Simulation summary

- InBF₄ (Pmn2₁), holes: HSE06 + SOC highest power factor over relaxation time (300 K) 27 ×10¹⁰ W/(m K² s), highest power factor over relaxation time (600 K) 40 ×10¹⁰ W/(m K² s), highest power factor over relaxation time (900 K) 43 ×10¹⁰ W/(m K² s)
- BaAs₂P (C2/m), holes: HSE06 + SOC highest power factor over relaxation time (with a coefficient of at least 100 microvolt per K, 300 K) 5.5 ×10¹⁰ W/(m K² s), highest power factor over relaxation time (with a coefficient of at least 100 microvolt per K, 600 K) 14 ×10¹⁰ W/(m K² s)
- ZnMg₂O₃ (P3̄m1), n-type carriers: r2SCAN + SOC highest power factor over relaxation time (300 K) 2.4 ×10¹⁰ W/(m K² s), highest power factor over relaxation time (600 K) 6.6 ×10¹⁰ W/(m K² s), highest power factor over relaxation time (900 K) 12 ×10¹⁰ W/(m K² s)
- CdSbP (C2), electrons: HSE06 + SOC highest power factor over relaxation time (with a coefficient of at least 100 microvolt per K, 300 K) 3.7 ×10¹⁰ W/(m K² s), highest power factor over relaxation time (with a coefficient of at least 100 microvolt per K, 600 K) 15 ×10¹⁰ W/(m K² s)